Simulation summary

According to r²SCAN+U ΔSCF, scaled to measurement, orthorhombic CaAl2S4 in #62 has an estimated E_abs (Ce³⁺, lowest 4f→5d) of 2.81 eV.
According to r²SCAN+rVV10, triclinic C21H13NOS2 in #2 has a convex hull distance ΔE_hull of 242 meV per atom, a cohesive energy (E_coh) of 5.38 eV atom⁻¹ and a mass per unit volume of 1.53 g/cm3.
At the r²SCAN level, AgZn2Ga3 in Fddd shows an Ag 4d PDOS at EF (states/eV/Ag atom) of 0.063, a Zn 3d PDOS at EF (states/eV/Zn atom) of 0.010, a Ga 4s PDOS at EF (states/eV/Ga atom) of 0.087 and a Ga 4p PDOS at EF (states/eV/Ga atom) of 0.30.
At the r²SCAN+rVV10 level, tetragonal CaZrSb in #129 shows a mass per unit volume of 5.29 g/cm3, a formation energy ΔEcp relative to the most competing phases of 21 meV per atom, a cohesive energy (E_coh) of 4.59 eV atom⁻¹ and a density of states at the Fermi energy of 0.27 per eV per atom.